First-principles data

ScAgZnAl in F-43m | LDA | unit cell volume (Z = 4) 255.3 Å³
ZrRuSi in P-62m | r2SCAN | unit cell volume (Z = 3) 142.8 Å³
CsCu2Cl3 in Cmcm | PBEsol | unit cell volume 611.0 Å³ | number of atoms in the cell 24
HfNiSi2 in Pmma | PET-OMat-S (machine-learned potential) | unit cell volume (Z = 2) 120.0 Å³ | volume per atom 15.01 Å³
Ga2NAs in P3m1 | PET-MAD-S 1.6 (machine-learned potential) | unit cell volume (Z = 1) 66.74 Å³
NiCu2AuSn2 in I4mm | PBE | unit cell volume 204.2 Å³ | number of formula units Z 2
Ti5Mo in P6/mmm | PBEsol | unit cell volume (6 atoms) 96.43 Å³
Li2CuSb in F-43m | r²SCAN+rVV10 | unit cell volume (Z = 4) 246.7 Å³
NiPt7Al4 in Pm | EAM (force field) (remark: doubtful: it relaxed to a cell whose proportions differ from the given one's by over 8%) | unit cell volume 176.3 Å³ | number of atoms in the cell 12
Mg2BN2I in C2/c | PBEsol+SOC | unit cell volume 390.3 Å³ | number of formula units Z 4 | volume per atom 16.26 Å³
Cu6CoF12 in P-1 | r²SCAN+U | unit cell volume (19 atoms) 221.2 Å³
MgMnNi2N in P4/mmm | vdW-DF2 | unit cell volume 60.69 Å³ | number of atoms in the cell 5